Calculations on Ag2CdSiSe4 [I-42m] with PBEsol yield a softest optical mode frequency at q = 0 (negative if unstable) of 26.35 1/cm.

With PET-OMAD-S (machine-learned potential), we obtain for L12 Ni3Si (+2% uniaxial strain along [110], other dimensions held) a softest optical mode frequency at q = 0 (negative if unstable) of 191.3 1/cm.

With PET-OMat-S (machine-learned potential), we obtain for TaW2N3 [R32] a softest optical mode frequency at q = 0 (negative if unstable) of 154.4 1/cm.

With PET-OMat-S (machine-learned potential), we obtain for ordered Mg0.4Cd0.2Zn0.4Te [R3m, No. 160] a softest optical mode frequency at q = 0 (negative if unstable) of 21.51 1/cm.

With PBEsol, we obtain for Co2 Ge1 Ni1 Si2 [P4mm, No. 99] (on the lattice of RuCo2GeSi2) a softest optical mode frequency at q = 0 (negative if unstable) of 65.20 1/cm.

Calculations on K3 Na1 Se4 Zr1 [P-43m, No. 215] with WC yield a softest optical mode frequency at q = 0 (negative if unstable) of -45.04 1/cm.

With r2SCAN, we obtain for As1 Ga2 In4 P5 [P3m1, No. 156] a softest optical mode frequency at q = 0 (negative if unstable) of 35.51 1/cm, a lattice thermal conductivity (κ_xx + κ_yy + κ_zz)/3 at 300 K of 23.08 W m-1 K-1, a κ_L (⊥ c, 300 K) of 25.83 W m-1 K-1 and a directionally averaged lattice thermal conductivity at 300 K without isotope scattering of 23.30 W m-1 K-1.

With r2SCAN, we obtain for ordered BiTe0.5S0.5 [R3m, No. 160] a softest optical mode frequency at q = 0 (negative if unstable) of -84.82 1/cm.

With r2SCAN, we obtain for ordered Rb1.5K0.5S [P-4m2, No. 115] a softest optical mode frequency at q = 0 (negative if unstable) of 54.61 1/cm, a lattice thermal conductivity (κ_xx + κ_yy + κ_zz)/3 at 300 K of 1.727 W m-1 K-1, a κ_L (⊥ c, 300 K) of 1.774 W m-1 K-1, a c-axis phonon thermal conductivity κ_ph at T = 300 K of 1.634 W m-1 K-1 and a directionally averaged lattice thermal conductivity at 300 K without isotope scattering of 1.731 W m-1 K-1.

Calculations on ordered In0.4Ga0.6P0.8Sb0.2 [R3m, No. 160] with PET-MAD-S 1.6 (machine-learned potential) yield a softest optical mode frequency at q = 0 (negative if unstable) of 39.13 1/cm.

Calculations on Li2InGaTe4 [I-4] with PBEsol yield a softest optical mode frequency at q = 0 (negative if unstable) of 40.48 1/cm, a mean high-frequency relative permittivity of 7.461, a n_∞ (orientational average) of 2.732 and a birefringence Δn (n_e − n_o) of 0.109.

With r2SCAN, we obtain for Ta3Pb [P4/mmm] a softest optical mode frequency at q = 0 (negative if unstable) of 109.4 1/cm.

Calculations on In2 Sc3 Ti3 [Amm2, No. 38] with PET-OMat-S (machine-learned potential) yield a softest optical mode frequency at q = 0 (negative if unstable) of 91.28 1/cm.

With MACE-MPA-0 (machine-learned potential), we obtain for L12 ZnPt3 [Pm-3m, No. 221] a softest optical mode frequency at q = 0 (negative if unstable) of 91.45 1/cm.

Calculations on Ag2 F6 Zr1 [P-31m, No. 162] with SevenNet-l3i5 (machine-learned potential) yield a softest optical mode frequency at q = 0 (negative if unstable) of 35.72 1/cm.

Calculations on AgHTe [P21/m] with r2SCAN yield a softest optical mode frequency at q = 0 (negative if unstable) of 43.96 1/cm.

With r2SCAN, we obtain for Ag1 Li1 Te1 [F-43m, No. 216] a softest optical mode frequency at q = 0 (negative if unstable) of 113.0 1/cm.

With PBEsol, we obtain for LaRu2B2 [Fddd] a softest optical mode frequency at q = 0 (negative if unstable) of 78.43 1/cm, a dimensionless electron–phonon coupling λ_el-ph of 0.457 and a mean free path of electrons at 300 K of 4.140 nm.

Calculations on Be1 S4 Zn3 [P-43m, No. 215] (+0.8% uniaxial strain along [001]) with LDA yield a softest optical mode frequency at q = 0 (negative if unstable) of 96.18 1/cm, a mean high-frequency relative permittivity of 5.987, a n_∞ (orientational average) of 2.447 and a birefringence Δn (n_e − n_o) of 0.009.

With r2SCAN, we obtain for AgCdScSe3 [Cm] a softest optical mode frequency at q = 0 (negative if unstable) of 30.25 1/cm.

With PET-MAD-S 1.6 (machine-learned potential), we obtain for TaNbCuAl3 [R3m] (-2% uniaxial strain along [1-100]) a softest optical mode frequency at q = 0 (negative if unstable) of 119.1 1/cm.

With PBEsol+D3(BJ)-ATM, we obtain for LiRh2In [Fm-3m] a softest optical mode frequency at q = 0 (negative if unstable) of 146.2 1/cm.

Calculations on ordered Mg0.2Hg0.4Zn0.4S [R3m, No. 160] with r2SCAN yield a softest optical mode frequency at q = 0 (negative if unstable) of 21.21 1/cm, a lattice thermal conductivity (κ_xx + κ_yy + κ_zz)/3 at 300 K of 2.092 W m-1 K-1, a κ_L (⊥ c, 300 K) of 2.821 W m-1 K-1 and a directionally averaged lattice thermal conductivity at 300 K without isotope scattering of 2.146 W m-1 K-1.

Calculations on Ag2 Pd1 Y3 [P4/mmm, No. 123] (at 0.5 GPa) with PET-MAD-S 1.6 (machine-learned potential) yield a softest optical mode frequency at q = 0 (negative if unstable) of 56.21 1/cm.